{"compound": "BaZnAg₂Ga", "space_group": "I4mm", "method": "AM05", "unit cell volume [Å³]": 226.2, "number of formula units Z": 2}
{"compound": "NpAl₂", "space_group": "P6/mmm", "method": "GGA-PBEsol", "unit cell volume (Z = 1) [Å³]": 54.43}
{"compound": "Al₈P₇N", "space_group": "R3m", "method": "GGA-PBE", "unit cell volume (hexagonal axes) [Å³]": 937.2, "number of atoms in the cell": 48, "volume per atom [Å³]": 19.52}
{"compound": "HgNiC4N4S4", "space_group": "I-4", "method": "GGA-PBEsol", "unit cell volume [Å³]": 600.0, "number of atoms in the cell": 28}